Computed values

Zr₄CuAg [P4/mmm, no. 123] by MACE-MPA-0 (machine-learned potential) => lowest optical phonon at the zone centre (negative if imaginary) 73.05 cm⁻¹